Calculated properties

We ran r2SCAN+rVV10 on LiBaHfO2N in No. 63 and found that its cell volume is 321.6 Å³ and its number of atoms in the cell is 24.
When SrAl2Si2 in No. 164 is calculated with r²SCAN, the cell volume is 113.4 Å³ and the number of atoms in the cell is 5.
We ran rev-vdW-DF2 on TiSiP2I2 in No. 6 and found that its cell volume (6 atoms) is 153.6 Å³.
We ran PBEsol+U on BaSrZnSeO6 in F-43m and found that its cell volume (40 atoms) is 483.5 Å³ and its volume per atom is 12.09 Å³.
When RhCuAl2 in No. 123 is calculated with PBEsol, the cell volume (4 atoms) is 52.21 Å³.
We ran HSE06 on Sc4RhAg3 in No. 123 and found that its cell volume is 153.8 Å³, its number of atoms in the cell is 8 and its volume per atom is 19.22 Å³.
When AcCuF6 in No. 12 is calculated with SevenNet-0 (machine-learned potential), the cell volume is 206.8 Å³ and the number of formula units Z is 2.
We ran PBEsol on Ni4SiGe3 in No. 6 and found that its cell volume (8 atoms) is 102.4 Å³ and its volume per atom is 12.80 Å³.
We ran SevenNet-l3i5 (machine-learned potential) on Co4SiGe3 in No. 146 and found that its cell volume (hexagonal axes) is 289.9 Å³, its number of formula units Z is 3 and its volume per atom is 12.08 Å³.
We ran PET-MAD-S 1.6 (machine-learned potential) on SnIn2S2Te2 in No. 119 and found that its cell volume (Z = 2) is 390.2 Å³.
We ran HSE06 on Ba4Mg2PdAuSn4 in Imm2 and found that its cell volume is 803.7 Å³ and its number of atoms in the cell is 24.
When CoNiV2As4 in P-3m1 is calculated with SevenNet-l3i5 (machine-learned potential), the cell volume (8 atoms) is 120.3 Å³ and the volume per atom is 15.04 Å³.
We ran LDA on Pb2SSe in No. 129 and found that its cell volume is 208.9 Å³ and its number of atoms in the cell is 8.
We ran SevenNet-l3i5+D3(BJ) (machine-learned potential) on GaNbO4 in C2/m and found that its cell volume (Z = 4) is 307.6 Å³.
When MoAg in No. 65 is calculated with PBEsol, the cell volume (Z = 2) is 63.05 Å³.
We ran PBE+U on Na2CaCo2F8 in No. 166 and found that its cell volume (hexagonal axes) is 591.6 Å³, its number of atoms in the cell is 39 and its volume per atom is 15.17 Å³.